DFT results

According to rev-vdW-DF2, monoclinic AgAuCl4 [P2_1/c] has a magnetic moment of 0.00 μB/atom.
At the r2SCAN level, tetragonal Mn2IrGe [I4/mmm] shows a density of 10.99 g/cm³, a cohesive energy of 4.65 eV/atom and a states at Fermi level of 0.391 per eV per atom.
According to r2SCAN, Ge3SiS2F6 [P31m] has a formation energy of -1.92 eV/atom.
According to r2SCAN, PtCu [P63/mmc] has a resistivity times mean free path, ρλ (in the basal plane) of 8.145 10⁻¹⁶ Ω m² and a resistivity times mean free path, ρλ (along c) of 6.902 10⁻¹⁶ Ω m².
At the r2SCAN+U+rVV10 level, monoclinic CoSO4·H2O [C2/c] shows a density of 3.31 g/cm³ and an energy above competing phases of -32 meV/atom. Measurements on it find a density of 3.08 g/cm³ (monoclinic, 298 K).
According to HSE06, Pb3Po2Se [P-3m1] has a calculated band gap of 0.63 eV.
According to r2SCAN, hexagonal UTaN2 [P6_3/mmc] has a largest atomic moment of 1.76 μB, a magnetisation of 0.00 T, a size of the spin polarisation at Fermi level of 0.0 % and a lead of parallel spins over the best other order of -37 meV per magnetic atom.
According to r2SCAN+D3(BJ), 2H-SnS2 ((0001) biaxial strain, ε∥ = -1.5%, ε⊥ = 0) has a hole mass (harmonic mean over directions) of 0.588 m_e, an energy relative to the unstrained cell of 6.369 meV/atom and a mean in-plane stress, positive in tension of -2.784 GPa.